{"compound": "PtRhTe2", "space_group": "Amm2, No. 38", "method": "r²SCAN", "distance to the convex hull [meV atom⁻¹]": 151, "E_coh per atom [eV atom⁻¹]": 4.16, "density of states at the Fermi energy [per eV per atom]": 0.49, "band-structure Sommerfeld coefficient γ_band [mJ/(mol K²)]": 4.64, "mass density [g cm⁻³]": 10.03, "DFT+SOC formation energy [eV atom⁻¹]": -0.213}
{"compound": "BaRh3Ge2", "space_group": "Imma, No. 74", "method": "r²SCAN, harmonic", "upper-to-lower edge frequency ratio of the lowest phonon band gap (r2SCAN, 1 if no gap)": 1.03, "r2SCAN zero-point vibrational energy [meV atom⁻¹]": 27.3, "S_vib(298 K, r2SCAN) [J/(mol K)]": 218.4}
{"compound": "Mg6PdGa3", "space_group": "P21/m, No. 11", "method": "r²SCAN", "distance to the convex hull [meV atom⁻¹]": 49, "E_coh per atom [eV atom⁻¹]": 2.53, "density of states at the Fermi energy [per eV per atom]": 0.27, "band-structure Sommerfeld coefficient γ_band [mJ/(mol K²)]": 6.4, "mass density [g cm⁻³]": 4.15}
{"compound": "Al4N3P", "space_group": "Cm", "method": "PBEsol", "minimum optical phonon frequency ω_min at the Γ point (imaginary modes negative) [cm-1]": 140.7, "linear CTE α_avg (300 K) [10⁻⁶/K]": 3.813, "heat-capacity-weighted average of the mode Grüneisen parameters at 300 K": 0.748, "C_p at 300 K [J/(mol K)]": 140.00, "entropy at 298.15 K [J/(mol K)]": 112.32}
{"compound": "Ni6InPdSn3Sb", "space_group": "Pmm2", "method": "PBEsol+DMFT", "linear specific heat coefficient γ [mJ/(mol K²)]": 23.29}
{"compound": "TaCo2Ga", "space_group": "Fm-3m, No. 225", "system": "-1.2% isotropic strain within the (001) plane", "method": "PBEsol+DMFT", "linear specific heat coefficient γ [mJ/(mol K²)]": 22.268}
{"compound": "Y2CoTiO6", "space_group": "P21/c, No. 14", "method": "r²SCAN+U", "C_V at 50 K [J/(mol K)]": 24, "C_V at 100 K [J/(mol K)]": 76, "C_V at 200 K [J/(mol K)]": 156, "C_V at 298 K [J/(mol K)]": 196, "C_V at 600 K [J/(mol K)]": 234, "C_V at 1000 K [J/(mol K)]": 243}
{"compound": "HfZr4C5", "space_group": "I4/mmm, No. 139", "system": "element: C", "method": "r²SCAN, harmonic", "upper-to-lower edge frequency ratio of the lowest phonon band gap (r2SCAN, 1 if no gap)": 1.25, "r2SCAN zero-point vibrational energy [meV atom⁻¹]": 68.5, "S_vib(298 K, r2SCAN) [J/(mol K)]": 175, "carbon phonon band centre ω_av (r2SCAN) [cm-1]": 531, "carbon mean force constant ⟨F⟩ calculated with r2SCAN [N/m]": 203, "RMS displacement of C along one axis at 0 K (r2SCAN) [angstrom]": 0.0523}
{"compound": "NbGaAl4", "space_group": "P6322, No. 182", "method": "r²SCAN, harmonic, at constant volume", "harmonic heat capacity at 298 K by r2SCAN [J/(mol K)]": 136.2}
{"compound": "orthorhombic perovskite gadolinium orthogallate (GdGaO3)", "method": "r²SCAN", "vibrational entropy S_vib at T = 50 K [J/(mol K)]": 6.5, "vibrational entropy S_vib at T = 100 K [J/(mol K)]": 25.0, "vibrational entropy S_vib at T = 200 K [J/(mol K)]": 66.5, "vibrational entropy S_vib at T = 298 K [J/(mol K)]": 102.0, "vibrational entropy S_vib at T = 600 K [J/(mol K)]": 178.5, "vibrational entropy S_vib at T = 1000 K [J/(mol K)]": 240.0}
{"compound": "CrFe2Ir", "space_group": "I4/mmm, No. 139", "method": "r²SCAN", "distance to the convex hull [meV atom⁻¹]": 71, "E_coh per atom [eV atom⁻¹]": 5.07, "density of states at the Fermi energy [per eV per atom]": 0.78, "band-structure Sommerfeld coefficient γ_band [mJ/(mol K²)]": 7.36, "mass density [g cm⁻³]": 11.35, "DFT+SOC formation energy [eV atom⁻¹]": -0.078}
{"compound": "BaSrTiNbO6", "space_group": "F-43m, No. 216", "method": "PBEsol+DMFT", "linear specific heat coefficient γ [mJ/(mol K²)]": 8.48}
{"compound": "niobium dioxide (NbO2)", "space_group": "R3m, No. 160", "method": "PBEsol+DMFT", "linear specific heat coefficient γ [mJ/(mol K²)]": 15.474}
{"compound": "Ni2TeSe3", "space_group": "R-3m, No. 166", "system": "atomically thin sheet, 2-layer slab", "method": "PBEsol+DMFT", "linear specific heat coefficient γ [mJ/(mol K²)]": 8.040}
{"compound": "Cs2Pt3Se4", "space_group": "Fmmm", "method": "r²SCAN+rVV10", "vibrational entropy S_vib at T = 50 K [J/(mol K)]": 79.2, "vibrational entropy S_vib at T = 100 K [J/(mol K)]": 173.7, "vibrational entropy S_vib at T = 200 K [J/(mol K)]": 306.0, "vibrational entropy S_vib at T = 298 K [J/(mol K)]": 390.6, "vibrational entropy S_vib at T = 600 K [J/(mol K)]": 544.5, "vibrational entropy S_vib at T = 1000 K [J/(mol K)]": 657.9}
{"compound": "Al2B3N4As", "space_group": "Imm2, No. 44", "method": "PET-OMAD-S (machine-learned potential)", "minimum optical phonon frequency ω_min at the Γ point (imaginary modes negative) [cm-1]": 161.8, "linear CTE α_avg (300 K) [10⁻⁶/K]": 3.817, "heat-capacity-weighted average of the mode Grüneisen parameters at 300 K": 0.961, "C_p at 300 K [J/(mol K)]": 144.6, "entropy at 298.15 K [J/(mol K)]": 104.0}
{"compound": "Y2Cu2Zn", "space_group": "Immm", "method": "r²SCAN", "distance to the convex hull [meV atom⁻¹]": 23, "E_coh per atom [eV atom⁻¹]": 3.78, "density of states at the Fermi energy [per eV per atom]": 0.65, "band-structure Sommerfeld coefficient γ_band [mJ/(mol K²)]": 7.70, "mass density [g cm⁻³]": 6.29}
{"compound": "Mg3MnNi2", "space_group": "Fd-3m, No. 227", "method": "r²SCAN", "distance to the convex hull [meV atom⁻¹]": 0.0, "E_coh per atom [eV atom⁻¹]": 3.11, "density of states at the Fermi energy [per eV per atom]": 0.55, "band-structure Sommerfeld coefficient γ_band [mJ/(mol K²)]": 7.80, "mass density [g cm⁻³]": 4.33}
{"compound": "LaYPd2", "space_group": "Amm2", "method": "r²SCAN", "distance to the convex hull [meV atom⁻¹]": 11, "E_coh per atom [eV atom⁻¹]": 4.93, "density of states at the Fermi energy [per eV per atom]": 0.62, "band-structure Sommerfeld coefficient γ_band [mJ/(mol K²)]": 5.84, "mass density [g cm⁻³]": 7.64}
{"compound": "Li2MgGeO4", "space_group": "Pmn21", "method": "harmonic phonons in HSE06 (as a correction to r²SCAN's)", "vibrational entropy at 298 K (HSE06) [J/(mol K)]": 117.6, "heat capacity at 298 K in the harmonic approximation (HSE06) [J/(mol K)]": 140.0, "upper edge divided by lower edge of the lowest-frequency gap in the HSE06 phonon spectrum (set to 1 without a gap)": 1.14, "highest Γ-point phonon frequency without LO-TO splitting (HSE06) [cm-1]": 782, "HSE06 most negative phonon frequency (0 if no imaginary modes) [cm-1]": 0, "lowest HSE06 optical phonon frequency at Γ (negative if imaginary) [cm-1]": 127}
{"compound": "Ti2TeSe", "space_group": "P-6m2", "method": "PBEsol+DMFT", "linear specific heat coefficient γ [mJ/(mol K²)]": 8.956}
{"compound": "Co2NiCu", "space_group": "R3m, No. 160", "method": "PBEsol+DMFT", "linear specific heat coefficient γ [mJ/(mol K²)]": 48.12}
{"compound": "KPtGe2", "space_group": "Cmcm, No. 63", "method": "r²SCAN", "distance to the convex hull [meV atom⁻¹]": 16, "E_coh per atom [eV atom⁻¹]": 3.96, "density of states at the Fermi energy [per eV per atom]": 0.34, "band-structure Sommerfeld coefficient γ_band [mJ/(mol K²)]": 3.24, "mass density [g cm⁻³]": 6.75, "DFT+SOC formation energy [eV atom⁻¹]": -0.373}
{"compound": "Zr2Co2FeNi", "space_group": "C2/m", "method": "PBEsol+DMFT", "linear specific heat coefficient γ [mJ/(mol K²)]": 48.720}